Computed values

Calculations on LuCo3 (R-3m) with r2SCAN+SOC yield a MAE per unit volume of 3.31 MJ/m³, an anisotropy energy E_ani of 0.39 meV per magnetic atom, a μ₀H_a of 9.5 T, a dimensionless magnetic hardness (κ) of 2.32, a theoretical limit of the magnetic energy product (BH)_max of 154 kJ/m³ and a magnetization due to electron spin of 0.88 T.

Calculations on Nb2FeNiSn2 (I-42d) with DFT-r2SCAN yield a maximum longitudinal piezoelectric coefficient e33* of 1.88 C/m², a largest longitudinal piezoelectric charge coefficient of 13.5 pC/N, a highest piezoelectric d constant for shear deformation of 26.5 pC/N, a magnitude of the hydrostatic piezoelectric strain constant of 0.0 pC/N, a longitudinal piezoelectric g constant maximised over direction of 35.9 mV m/N and a maximum k_t² of 3.9 %.

Calculations on Cs3K2AuAs2 (R-3m) with PET-OMat-S (machine-learned potential) yield an isotropic shear modulus μ (Hill approximation) of 7.64 GPa, a Hill Young's modulus EH of 19.72 GPa, an elastic tensor component C11 of 27.44 GPa, an elastic tensor component C12 of 11.97 GPa, an elastic tensor component C13 of 6.72 GPa and an elastic tensor component C33 of 36.10 GPa.

Calculations on C15H14InNOS (P-1) with r2SCAN+rVV10 yield a principal EFG component Vzz at the S site of 17.1 ×10²¹ V/m², an EFG asymmetry (S) of 0.78, a magnitude of e²qQ/h at the S site of 28.7 MHz and a highest S NQR frequency of 15.7 MHz.

Calculations on ordered Mg0.5Zn0.5O (P3m1) with DFT-r2SCAN yield an electron polaron coupling constant α of 1.09, a binding energy of the electron polaron of 85 meV, a polaron mass for electrons of 0.35 m₀, a Fröhlich polaron coupling constant for holes of 2.78, a polaron binding energy for holes of 223 meV and an effective mass of the hole polaron of 4.4 m₀.

Calculations on TlBSe3 (Cc) with r2SCAN+SOC (remark: The undoped crystal's own electrons and holes change the coefficient by 10 μV/K or more up to 10¹⁸ per cm³ at 900 K, and the second set's often at heavier doping and lower temperature too. Those values hang on the gap, and on giving electrons and holes the same relaxation time. r2SCAN usually makes a gap too narrow. HSE06 gives these bands a gap of 1.56 eV) yield a S (undoped, highest-σ direction, 600 K) of -799 μV/K, a S (undoped, highest-σ direction, 900 K) of -524 μV/K, a thermoelectric power of the undoped crystal along its second-best conducting axis at 600 K of -453 μV/K, a thermoelectric power of the undoped crystal along its second-best conducting axis at 900 K of -316 μV/K, a S (undoped, third-best conducting axis, 600 K) of 66 μV/K and a S (undoped, third-best conducting axis, 900 K) of 89 μV/K.

Calculations on Ni6SnSe2 (I4mm) with DFT-r2SCAN yield a total spin magnetic moment with spin-orbit coupling of 0.11 μB per formula unit.

Calculations on ZnCrAsO6 (P42nm) with r2SCAN+SOC yield a magnetization due to electron spin of 0.14 T.

With DFT-r2SCAN, we obtain for Ba4AlNbO8 (Cmmm) a nearest-neighbour Al–O distance of 1.93 angstrom, a nearest-neighbour Nb–O distance of 2.00 angstrom and a nearest-neighbour Ba–O distance of 2.73 angstrom.

With DFT-r2SCAN, we obtain for SrAu5Sb2 (Immm) an imaginary part of the interband dielectric function at 3 eV of 11 and an imaginary part of the interband dielectric function at 5 eV of 5.6.

Calculations on Hf2NbB2 (P4/mbm) with DFT-r2SCAN yield a density of states at the Fermi level of 0.73 per eV per atom.

With r2SCAN+rVV10, we obtain for BaPtAuBi2 (P21/m) an unscreened free-electron (Drude) plasma energy of 3.49 eV, a minimum unscreened plasma energy over polarizations of 2.51 eV, a position of the lowest plasmon resonance of 11.00 eV, a solar energy absorption of an opaque layer of 45 %, a light transmittance τv of a 10 nm layer of 30 % and a hyperbolic window width of 0.00 eV.